Calculated properties

| Compound | Symmetry | Method | Result |
|---|---|---|---|
| monoclinic Bi2Au4S | P21/m, monoclinic | r2SCAN+rVV10 | volume of the conventional unit cell (Z = 2) 307.2 Å³ |
| tetragonal Ni2PdPtSi2 | P4mm, tetragonal | vdW-DF2 | unit cell volume 84.09 Å³; number of formula units Z 1 |